Calculated properties

| Compound | Space group | System | Theory | Remark | Midgap formation energy [eV] |
|---|---|---|---|---|---|
| MgHgSn2P4 | I-4 | P vacancy, in the growth that favours it most | r²SCAN+rVV10 with HSE06 band edges | further charges may be stable | 1.48 |
| MgHgSi2P4 | I-4 | C on P's site, in the growth that favours it most | r²SCAN with HSE06 band edges | further charges may be stable | 2.23 |